DFT results

ZrO2 (space group Pca21), Fe on Zr's site by r2SCAN with HSE06 band edges → transition level ε(2-/3-) measured from the VBM 5.12 eV, transition level ε(2-/3-) measured down from the CBM 0.38 eV, transition level ε(3-/4-) measured from the VBM 5.26 eV, transition level ε(3-/4-) measured down from the CBM 0.24 eV
CaCu5-type YCu5 (space group P6/mmm) by r2SCAN → electric field gradient V_zz at Y 6.81 ×10²¹ V/m², asymmetry parameter of the electric field gradient at Y 0.00
NbPd12Sn3 (space group P4/mmm), neutral Pd-site vacancy (V_Pd) (site 4 of 5), calculated in a cell of 32 atoms by r2SCAN → density of states within about 0.4 eV of the Fermi energy 0.384 states/eV per atom
cubic Ag3PO4(100)/hexagonal InN(11-20) interface by r2SCAN+rVV10 with HSE06 band edges → valence band step from InN to Ag3PO4 -0.359 eV, conduction band step from InN to Ag3PO4 0.725 eV
a-O60In40, Pd on the In site (Pd_In) by HSE06 (remark: this method failed its lab check; a learned potential made the glass; only 2 of 6 sites gave a value) → std. dev. of the -2/-3 charge transition level (above VBM, over sites) 0.15 eV
LaPt8As2 (space group C2/m) by phonons alone in r2SCAN, at 300 K → electron λ_mfp (300 K, r2SCAN) 5.2 nm
CaAl2HfO6 (space group C2/c) by r2SCAN → volume 12.1 Å³ per atom
BaCa2S3 (space group Immm) by PBEsol → lowest q = 0 optical phonon frequency ν_opt (minus sign if imaginary) -64.06 cm-1, average electronic part of the relative permittivity 5.020, isotropically averaged refractive index n(λ → ∞) 2.241
Fr2InAmI6 (space group Fm-3m) by r2SCAN+rVV10 → calculated E_gap with SO coupling 0.00 eV
AgCrGeSe3 (space group Cmcm) by r2SCAN → conduction-band effective mass along c 0.77 m0, electron m* (∥ b) 1.8 m0, electron effective mass m_e* along the a direction 2.1 m0
Ba3Ge4Si2 (space group C2/m) by r2SCAN → ρλ figure of merit along the worst transport axis 55.2 ×10⁻¹⁶ Ω m²
MnRh2O4 (space group Fd-3m) by r2SCAN+U → bulk-to-shear modulus ratio 3.74, P-wave velocity V_P 6.19 km s⁻¹, shear sound velocity 2.75 km s⁻¹, average speed of sound 3.10 km s⁻¹, Debye temp. 409 K, amorphous limit of the lattice thermal conductivity 1.3 W m⁻¹ K⁻¹